monoclinic Hf2CoGe (P21/m) by r²SCAN -> ΔEf -0.6 eV atom⁻¹
tetragonal Ba2Gd2O5 (P4mm) by r²SCAN -> ΔEf -3.2 eV atom⁻¹
monoclinic silver plumbite (C2/c) by HSE06 -> ΔEf -0.5 eV atom⁻¹
tetragonal MoO2F (P4/mmm) by r²SCAN -> ΔEf -2.3 eV atom⁻¹
monoclinic SrBiSb (P21/m) by r2SCAN+rVV10 -> ΔEf -0.8 eV atom⁻¹
tetragonal TiCu2Si (P4/mmm) by r²SCAN -> ΔEf -0.3 eV atom⁻¹
monoclinic CaYO2(O2) (Cm) by r²SCAN -> ΔEf -2.6 eV atom⁻¹
monoclinic Cs2RbTlBr6 (P21/c) by r2SCAN+rVV10 -> ΔEf -1.5 eV atom⁻¹
monoclinic Nd2TiVO6 (C2/m) by r²SCAN -> ΔEf -3.4 eV atom⁻¹
Na2PbNiO4 (C2/m) by r2SCAN+U -> ΔEf -1.5 eV atom⁻¹
Co4Ni7Ir (P-1) by r²SCAN -> ΔEf 0.0 eV atom⁻¹
Y2VPO8 (I-4m2) by LDA (remark: doubtful: it includes the strain energy of another functional's geometry) -> ΔEf -3.3 eV atom⁻¹